Computed values

HSE06 predicts that Ba4Pt2HfTiO12 [P63mc] has a calculated smallest direct gap of 3.88 eV and a calculated band gap including spin-orbit coupling of 3.66 eV.
HSE06 predicts that CsRb2HTe [P4/mmm, tetragonal] has a calculated smallest direct gap of 3.27 eV, a calculated band gap including spin-orbit coupling of 2.84 eV and a calculated minimum direct band gap with spin-orbit coupling of 3.01 eV.
HSE06 gives Cs3KSe4 [Immm, orthorhombic] a calculated smallest direct gap of 1.90 eV.
r2SCAN predicts that scandium thiophosphate (ScPS4) [P2_1/c, monoclinic] has a calculated smallest direct gap of 2.56 eV.
HSE06 gives KPbMoF6 [P-31c] a calculated smallest direct gap of 3.66 eV.
HSE06 predicts that yttrium disulfide (YS2) [P2_1/c, monoclinic] has a calculated smallest direct gap of 1.99 eV.
HSE06 gives manganese(II) tantalate (MnTa2O6) [P-31m, trigonal] a calculated smallest direct gap of 4.21 eV and a calculated band gap including spin-orbit coupling of 4.20 eV.
HSE06 gives C16H14Cl3N3O [P-1] a calculated smallest direct gap of 2.93 eV and a calculated band gap including spin-orbit coupling of 2.91 eV.
r2SCAN gives SmAgUO5 [P21/c] (remark: 4f levels left out) a calculated smallest direct gap of 1.25 eV.
r2SCAN+rVV10 predicts that C10H12IN5O3 [P2_1, monoclinic] has a calculated smallest direct gap of 3.51 eV and a calculated band gap including spin-orbit coupling of 3.48 eV.
HSE06 predicts that Mg2GeSiP4 [I-4, tetragonal] has a calculated smallest direct gap of 2.10 eV.
HSE06 predicts that RbErO2 [R-3m] (remark: 4f levels left out) has a calculated smallest direct gap of 5.35 eV.
HSE06 gives CsCuPdF5 [Imma] a calculated smallest direct gap of 2.62 eV.
HSE06 predicts that C4H10CaN2O10 [C2/c, monoclinic] has a calculated smallest direct gap of 5.38 eV and a calculated band gap including spin-orbit coupling of 5.33 eV.
HSE06 predicts that Li2YbPuF8 [I-4, tetragonal] has a calculated smallest direct gap of 1.36 eV.
HSE06 gives IrPS [Pca2_1, orthorhombic] a calculated smallest direct gap of 3.33 eV, a calculated band gap including spin-orbit coupling of 2.46 eV and a calculated minimum direct band gap with spin-orbit coupling of 3.18 eV.
HSE06 predicts that SrCo2(AsO4)2 [P-1, triclinic] has a calculated smallest direct gap of 4.11 eV.
r2SCAN gives PdPaS3 [P2_1/c, monoclinic] a calculated smallest direct gap of 0.23 eV and a calculated band gap including spin-orbit coupling of 0.11 eV.
HSE06 gives Rb3RuH7 [Fmm2, orthorhombic] a calculated smallest direct gap of 4.01 eV and a calculated band gap including spin-orbit coupling of 3.95 eV.
HSE06 gives perrhenic anhydride (Re2O7) [P2_1/c, monoclinic] a calculated smallest direct gap of 4.30 eV.
HSE06 gives C4H2CsN3O4 [P2_1/c, monoclinic] a calculated smallest direct gap of 5.00 eV and a calculated band gap including spin-orbit coupling of 4.96 eV.
HSE06 predicts that Bi3AsTe6 [Pm, monoclinic] has a calculated smallest direct gap of 0.77 eV.
HSE06 gives SnGe6Se8 [R-3, rhombohedral] a calculated smallest direct gap of 0.95 eV, a calculated band gap including spin-orbit coupling of 0.86 eV and a calculated minimum direct band gap with spin-orbit coupling of 0.94 eV.
HSE06 gives Sr2AmO4 [Pbam, orthorhombic] a calculated smallest direct gap of 2.84 eV.